Formula & Space group & Method & Volume [A^3/atom] \\
\hline
MgYCu2 & P63/mmc & PBEsol & 18.1 \\
Mg2Pb3GeSn2Se8 & C2/m & PBEsol & 25.2 \\
Zr$_{33}$Pd$_{8}$N$_{30}$ & No. 155 & r2SCAN & 12.8 \\
GaAlAg$_{2}$Se$_{2}$Te$_{2}$ & No. 5 & PET-MAD-S 1.6 (machine-learned potential) & 27.6 \\